Crystal; Space group; Case; Theory; Remark; Result; experimental value
Sr3MgGa; Cmcm; -; r2SCAN meta-GGA; -; "C44 16.2 GPa; C55 12.2 GPa; C66 17.7 GPa"; -
C2H9NO6P2; P-1; electrons as charge carriers; r²SCAN with spin–orbit coupling; -; "Seebeck coefficient α for a doping density of 1e+18/cm³ at 300 K -459 uV/K; Seebeck coefficient α for a doping density of 1e+19/cm³ at 300 K -265 uV/K; Seebeck coefficient α for a doping density of 1e+20/cm³ at 300 K -102 uV/K; Seebeck coefficient α for a doping density of 1e+21/cm³ at 300 K -21 uV/K"; -
CoPd4Pt5; P4/mmm; -; r2SCAN meta-GGA; -; ΔE_f -0.07 eV atom⁻¹; -
Co4Ni3; Cm; -; PET-OMat-S (machine-learned potential); without LO-TO splitting; highest optical phonon frequency at Γ 259 cm^-1; -
TiV5Mn4; P4/mmm; -; r2SCAN meta-GGA; -; m(Ti) 0.03 μ_B; -
strontium hexafluoroaurate; P-4m2; positive charge carriers (holes); HSE06 with spin–orbit coupling; The holes are so heavy that they may hop rather than move in bands, which the calculation assumes; "Seebeck coefficient α for a doping density of 1e+18/cm³ at 600 K 784 uV/K; Seebeck coefficient α for a doping density of 1e+19/cm³ at 600 K 585 uV/K; Seebeck coefficient α for a doping density of 1e+20/cm³ at 600 K 388 uV/K; Seebeck coefficient α for a doping density of 1e+21/cm³ at 600 K 195 uV/K"; -
La2Cu3GaGe4; P-4m2; -; r2SCAN meta-GGA; -; "interband contribution to ε_2 at 0.5 eV 56; interband contribution to ε_2 at 0.75 eV 45; interband contribution to ε_2 at 1 eV 37; interband contribution to ε_2 at 1.25 eV 28; interband contribution to ε_2 at 1.5 eV 24; interband contribution to ε_2 at 2 eV 24"; -
MnCl2·H2O; Pnma; -; r²SCAN+U+rVV10; -; "hull distance 0.0 meV/atom; mass per unit volume 2.56 g/cc"; -
C10H8BrNO2; P-1; -; r²SCAN+rVV10; -; "C44 4.1 GPa; C55 10.7 GPa; C66 5.4 GPa; C14 -0.3 GPa; C15 -1.0 GPa; C16 -0.1 GPa"; -
Hf2Ge; I4/mcm; (101) surface, 8.2 Å film; GGA-PBEsol; -; workfunction 3.66 eV; -
Tl2MoCl6; I4/mmm; -; r²SCAN+U+rVV10; -; ΔE_f -1.20 eV atom⁻¹; -
CdZn3Se4; P-4m2; neutral Cd vacancy, Cd-rich; r²SCAN+rVV10; -; formation enthalpy 3.31 eV; -
BaRhGe3; I4mm; (001) surface, top layer Ba, then Ge and, on the other side, top layer Rh, then 2 Ge; r2SCAN meta-GGA; -; "mean surface energy γ 1.04 J/m^2; mean tensile surface stress τ (in-plane average) 0.9 N/m"; -
BaCaZn2Si2; P-3m1; -; r2SCAN meta-GGA; -; "shear modulus 40.7 GPa; Young's modulus of elasticity 97.4 GPa; Poisson's ratio σ 0.20; mass per unit volume 4.25 g/cc; bulk modulus 51.9 GPa; universal anisotropy factor A_U 0.70"; -
lanthanum iodide; Cmcm; (001) surface, top layer I, then LaI, from the bulk band edges; HSE06 hybrid DFT; -; surface ionization potential 6.73 eV; -
Ag5Cu2; I4/mmm; -; HSE06 hybrid DFT; -; density of electronic states g(E) within roughly 0.2 eV on either side of the Fermi level 0.242 states/eV per atom; -
ZrPt2S2Te4; P3m1; +1.5% biaxial strain in the (0001) plane; rVV10; -; "density of electronic states g(E) within roughly 0.2 eV on either side of the Fermi level 0.495 states/eV per atom; strain energy E_s 4.000 meV/atom; mean in-plane normal stress in the tension-positive convention 1.671 GPa"; -
EuNi2Si2; I4/mmm; -; r2SCAN meta-GGA; metallic, and in good metals electrons carry most of the heat; "Wiedemann–Franz estimate of the electron thermal conductivity in PBEsol at 300 K 33 W/(m·K); B/G 1.77; P-wave velocity V_P 5.35 km/s; shear wave velocity 3.04 km/s; average acoustic velocity 3.38 km/s; characteristic Debye temperature Θ 403 K; κ_min 1.0 W/(m·K)"; -
YZr3Ru4; R-3m; -; r2SCAN meta-GGA; -; "CIE L* 75; CIELAB red-green coordinate a* 4; color parameter b* 2; C* 4"; -
Ti2MnIr2CuAl2; P-4m2; -; r2SCAN meta-GGA; -; "average QTAIM atomic volume of Ti 8.9 Å³; average QTAIM atomic volume of Mn 13.8 Å³; average QTAIM atomic volume of Ir 25.8 Å³; average QTAIM atomic volume of Cu 14.0 Å³; average QTAIM atomic volume of Al 5.7 Å³"; -
Li2Tl2GeTe4; Fmm2; -; HSE06 hybrid DFT; -; theoretical smallest valence-to-conduction band separation at the same k-point 1.01 eV; -
V12Si3As; Pmmm; -; r2SCAN meta-GGA; -; total magnetic moment per atom 0.10 μB/atom; -
Sr2CrMoO6; C2/m; -; r²SCAN+U; without LO-TO splitting; highest optical phonon frequency at Γ 823 cm^-1; -
InGeTe3; P-31m; at 300 K; r²SCAN+rVV10; -; "median mean free path Λ of thermal energy carriers 35 nm; median v_g of heat-carrying phonons 1.8 km/s; median τ of heat-carrying phonons 17 ps"; -
LiBa4CuO4(CO3)2; I-42m; -; r²SCAN with spin–orbit coupling; The undoped crystal's own electrons and holes change the coefficient by 10 μV/K or more up to 10¹⁸ per cm³ at 900 K, and the second set's often at heavier doping and lower temperature too. Those values hang on the gap, and on giving electrons and holes the same relaxation time. r2SCAN usually makes a gap too narrow. HSE06 gives these bands a gap of 2.69 eV; "σ_a/τ (undoped, 900 K) 0.0021 ×10¹⁸ per Ω m s; undoped electrical conductivity over relaxation time along the c axis at 900 K 1.8e-06 ×10¹⁸ per Ω m s"; -
Sc2Co3Si5; C2/c; -; r2SCAN meta-GGA; -; bulk modulus B_0 161 GPa; -
Co3Ni2Pd; C2/m; -; r2SCAN meta-GGA; -; DOS at the Fermi level 0.84 per eV per atom; -
KBiMn2Cl8; P-1; -; r²SCAN+U+rVV10; -; "electron density-of-states effective mass 3.9 m_0; N_C (300 K) 1.9e+20 cm⁻³; spacing of the two lowest conduction bands in the spin channel of the CBM 0.11 eV; valence-band hole effective mass 5.1 m_0; m*_DOS,h 4.1 m_0; 300 K effective density of valence-band states N_V 2.1e+20 cm⁻³"; -
FeCo; P-3m1; -; r2SCAN meta-GGA; -; shortest Fe–Co distance 2.42 Å; -
Y3Fe2Ir4; P-1; -; r2SCAN meta-GGA; -; "bare plasma frequency ω_pl 2.51 eV; root-mean-square Fermi velocity 2.68 ×10⁵ m/s; ρ_0 × λ 23.1 ×10⁻¹⁶ Ω m²; ħω_p,min 2.06 eV; ω_p,max 2.87 eV; ρλ product along the best axis 19.1 ×10⁻¹⁶ Ω m²"; -
scandium dichloride; P63/mmc; -; HSE06 hybrid DFT; -; theoretical smallest valence-to-conduction band separation at the same k-point 1.57 eV; -
Ho/GaAs(110) stack; -; -; r²SCAN with HSE06 band edges; "this method failed a lab check: a barrier's change between two contacts on one III–V crystal; this method failed a lab check: a barrier's change between two nitrides or other such compounds on Si or Ge; 4f levels left out"; "Schottky barrier Φ_n 0.665 eV; Schottky barrier Φ_p 0.560 eV"; Ho on GaAs: Schottky barrier for electrons = 0.74 eV (film, 1e+16 carriers per cm³, MOCVD-grown GaAs, metal deposited in UHV, I-V)